PdAuSn4 (P4/mmm) by r2SCAN -> number of electrons in occupied 4d states per Pd atom 9.3, occupied Pd 4d band center relative to the Fermi level -3.73 eV, number of electrons in occupied 5d states per Au atom 9.6, occupied Au 5d band center relative to the Fermi level -5.45 eV, number of electrons in occupied 5s states per Sn atom 1.6, occupied Sn 5s band center relative to the Fermi level -7.22 eV
Ti-Fe-Zn compound Ti4FeZn3 (P4/mmm) by r2SCAN -> number of electrons in occupied 3d states per Ti atom 3.1, occupied Ti 3d band center relative to the Fermi level -1.66 eV, number of electrons in occupied 3d states per Fe atom 6.9, occupied Fe 3d band center relative to the Fermi level -2.12 eV, number of electrons in occupied 3d states per Zn atom 9.9, occupied Zn 3d band center relative to the Fermi level -7.31 eV
CaY2AgAu2Al3 (Amm2) by r2SCAN -> number of electrons in occupied 3p states per Al atom 2.6, occupied Al 3p band center relative to the Fermi level -2.62 eV
C10H12BrNO3S (P21) by r2SCAN+rVV10 -> number of electrons in occupied 2p states per N atom 3.5, occupied N 2p band center relative to the valence band maximum -4.22 eV, number of electrons in occupied 3p states per S atom 1.5, occupied S 3p band center relative to the valence band maximum -7.17 eV, number of electrons in occupied 4p states per Br atom 5.0, occupied Br 4p band center relative to the valence band maximum -2.30 eV
AcHgIO6 (P312) by r2SCAN -> number of electrons in occupied 5d states per Hg atom 9.9, occupied Hg 5d band center relative to the valence band maximum -4.83 eV, number of electrons in occupied 6d states per Ac atom 1.0, occupied Ac 6d band center relative to the valence band maximum -3.34 eV, number of electrons in occupied 5f states per Ac atom 0.4, occupied Ac 5f band center relative to the valence band maximum -2.74 eV
Co4Ni15Ge (cobalt nickel germanide) (P4/mmm) by r2SCAN -> number of electrons in occupied 3d states per Co atom 7.7, occupied Co 3d band center relative to the Fermi level -3.05 eV, number of electrons in occupied 3d states per Ni atom 8.8, occupied Ni 3d band center relative to the Fermi level -2.46 eV, number of electrons in occupied 4s states per Ge atom 1.5, occupied Ge 4s band center relative to the Fermi level -10.01 eV
BaSr3Nb4O12 (barium strontium niobium oxide) (P4/mmm) by r2SCAN -> number of electrons in occupied 5p states per Ba atom 5.9, occupied Ba 5p band center relative to the Fermi level -14.22 eV, number of electrons in occupied 4d states per Nb atom 3.0, occupied Nb 4d band center relative to the Fermi level -5.47 eV, number of electrons in occupied 2p states per O atom 5.0, occupied O 2p band center relative to the Fermi level -6.05 eV
Pd3CuSb8 (R-3) by r2SCAN -> number of electrons in occupied 5p states per Sb atom 3.3, occupied Sb 5p band center relative to the Fermi level -3.15 eV
Hf-Zr-Au-In compound HfZrAuIn (P4mm) by r2SCAN -> number of electrons in occupied 5s states per In atom 1.0, occupied In 5s band center relative to the Fermi level -6.26 eV, number of electrons in occupied 5p states per In atom 2.3, occupied In 5p band center relative to the Fermi level -2.99 eV
V-Pd-Pt compound VPd4Pt3 (Pmmn) by r2SCAN -> number of electrons in occupied 3d states per V atom 3.7, occupied V 3d band center relative to the Fermi level -2.30 eV, number of electrons in occupied 4d states per Pd atom 9.3, occupied Pd 4d band center relative to the Fermi level -2.78 eV, number of electrons in occupied 5d states per Pt atom 8.9, occupied Pt 5d band center relative to the Fermi level -3.60 eV
SrGe2 (P-3m1) by r2SCAN -> number of electrons in occupied 4s states per Ge atom 1.5, occupied Ge 4s band center relative to the Fermi level -9.11 eV, number of electrons in occupied 4p states per Ge atom 3.1, occupied Ge 4p band center relative to the Fermi level -3.45 eV
Ba5SiSb2 (Pnma) by r2SCAN+rVV10 -> number of electrons in occupied 5p states per Sb atom 5.0, occupied Sb 5p band center relative to the valence band maximum -1.17 eV
AgGe2O2(AsO4) (C2/c) by r2SCAN -> number of electrons in occupied 4s states per As atom 1.5, occupied As 4s band center relative to the valence band maximum -7.71 eV, number of electrons in occupied 4p states per As atom 1.6, occupied As 4p band center relative to the valence band maximum -4.79 eV, number of electrons in occupied 2p states per O atom 5.0, occupied O 2p band center relative to the valence band maximum -4.00 eV
Rb2Bi2(SeO3)3F2 (Cm) by r2SCAN -> number of electrons in occupied 4p states per Rb atom 6.0, occupied Rb 4p band center relative to the valence band maximum -8.68 eV, number of electrons in occupied 6s states per Bi atom 1.8, occupied Bi 6s band center relative to the valence band maximum -8.17 eV, number of electrons in occupied 6p states per Bi atom 1.2, occupied Bi 6p band center relative to the valence band maximum -4.30 eV
CaGa2O(BO3)2 (R32) by r2SCAN -> number of electrons in occupied 4s states per Ga atom 0.5, occupied Ga 4s band center relative to the valence band maximum -6.29 eV, number of electrons in occupied 4p states per Ga atom 0.8, occupied Ga 4p band center relative to the valence band maximum -3.62 eV, number of electrons in occupied 2p states per B atom 1.0, occupied B 2p band center relative to the valence band maximum -4.41 eV
Ni-Cu compound NiCu2 (C2/m) by r2SCAN -> number of electrons in occupied 3d states per Ni atom 8.9, occupied Ni 3d band center relative to the Fermi level -1.68 eV, number of electrons in occupied 3d states per Cu atom 9.8, occupied Cu 3d band center relative to the Fermi level -2.99 eV
KInF3 (potassium indium fluoride) (C2/m) by r2SCAN -> number of electrons in occupied 2p states per F atom 5.6, occupied F 2p band center relative to the valence band maximum -3.63 eV
Na4YNp3Se8 (sodium yttrium neptunium selenide) (R-3m) by r2SCAN+rVV10 -> number of electrons in occupied 4d states per Y atom 1.7, number of electrons in occupied 6d states per Np atom 2.0, number of electrons in occupied 5f states per Np atom 4.2, occupied Np 5f band center relative to the valence band maximum -0.69 eV, number of electrons in occupied 4p states per Se atom 4.8, occupied Se 4p band center relative to the valence band maximum -2.99 eV
YCuSeS (P3m1) by r2SCAN -> number of electrons in occupied 4d states per Y atom 1.8, number of electrons in occupied 3d states per Cu atom 9.8, occupied Cu 3d band center relative to the valence band maximum -1.99 eV, number of electrons in occupied 4p states per Se atom 4.8, occupied Se 4p band center relative to the valence band maximum -3.68 eV, number of electrons in occupied 3p states per S atom 4.8
Y-Pt-Ag-In compound Y3PtAg2In3 (P-62m) by r2SCAN -> number of electrons in occupied 5s states per In atom 1.2, occupied In 5s band center relative to the Fermi level -5.86 eV, number of electrons in occupied 5p states per In atom 2.4, occupied In 5p band center relative to the Fermi level -2.44 eV
Tl4TiS4 (P21/c) by r2SCAN+rVV10 -> number of electrons in occupied 6s states per Tl atom 1.8, occupied Tl 6s band center relative to the valence band maximum -3.80 eV, number of electrons in occupied 6p states per Tl atom 1.0, number of electrons in occupied 3d states per Ti atom 2.7, occupied Ti 3d band center relative to the valence band maximum -1.79 eV, number of electrons in occupied 3p states per S atom 4.6
V-Rh-Pd compound V2Rh3Pd (Cmmm) by r2SCAN -> number of electrons in occupied 3d states per V atom 3.7, occupied V 3d band center relative to the Fermi level -2.26 eV, number of electrons in occupied 4d states per Rh atom 8.3, occupied Rh 4d band center relative to the Fermi level -3.07 eV, number of electrons in occupied 4d states per Pd atom 9.1, occupied Pd 4d band center relative to the Fermi level -3.85 eV
Sc2Pd9Sb (scandium palladium antimonide) (P4/mmm) by r2SCAN -> number of electrons in occupied 3d states per Sc atom 1.7, occupied Sc 3d band center relative to the Fermi level -2.66 eV, number of electrons in occupied 4d states per Pd atom 9.3, occupied Pd 4d band center relative to the Fermi level -2.87 eV, number of electrons in occupied 5s states per Sb atom 1.6, occupied Sb 5s band center relative to the Fermi level -9.90 eV
Ti3Ir2Zn (P-3m1) by r2SCAN -> number of electrons in occupied 3d states per Ti atom 2.9, occupied Ti 3d band center relative to the Fermi level -2.56 eV, number of electrons in occupied 5d states per Ir atom 8.0, occupied Ir 5d band center relative to the Fermi level -3.70 eV, number of electrons in occupied 3d states per Zn atom 9.9, occupied Zn 3d band center relative to the Fermi level -7.77 eV